Simulation summary

compound	symmetry	functional	result
Pb2CdSnS4	Pmm2	PBEsol	unit cell volume (Z = 1) 189.3 Å³
CuHg2AlTe4	I-42m, tetragonal	r2SCAN+rVV10	unit cell volume (Z = 2) 491.0 Å³
SrCaTi2O6	I-42m, tetragonal	PET-MAD-S 1.6 (machine-learned potential)	unit-cell volume (20 atoms) 230.7 Å³
Al6PAs5	R3, rhombohedral	PET-MAD-S 1.6 (machine-learned potential)	unit-cell volume (hexagonal axes, Z = 3) 811.5 Å³
Mg3Ti2O5	I4/mmm, tetragonal	r²SCAN	conventional cell volume (Z = 2) 188.4 Å³
WS3	Pm-3m, cubic	PET-MAD-S 1.6 (machine-learned potential)	cell volume V (4 atoms) 101.3 Å³
Tb8MnTl3	P6_3mc, hexagonal	PBE	unit cell volume (Z = 2) 672.5 Å³
FeNiPt2	P-1	r²SCAN	unit cell volume 108.4 Å³; number of formula units Z 2
BaCo2Ge2O7	Cmcm, orthorhombic	r²SCAN	unit cell volume 727.7 Å³; number of atoms in the cell 48
TiN	-	PBEsol	conventional cell volume (Z = 4) 74.30 Å³; volume per atom 9.288 Å³
AlB2-type MnB2	P6/mmm, hexagonal	r²SCAN	unit cell volume (Z = 1) 23.67 Å³; volume per atom 7.890 Å³
Co4Ag3	R-3m	r²SCAN	unit cell volume (hexagonal axes) 287.5 Å³; number of atoms in the cell 21
PtSe2	Fd-3m, cubic	r²SCAN	cell volume V 1147 Å³; number of formula units Z 16
Li2CoO3	C2/m, monoclinic	r2SCAN+U	volume of the conventional unit cell 205.0 Å³; number of atoms in the cell 24; volume per atom 8.540 Å³
Hf3SiC	Pm-3m	MACE-MPA-0 (machine-learned potential)	conventional cell volume 86.63 Å³; number of atoms in the cell 5
Cs2PdSb2	Cmcm, orthorhombic	PBEsol	cell volume V 758.9 Å³; number of atoms in the cell 20; volume per atom 37.95 Å³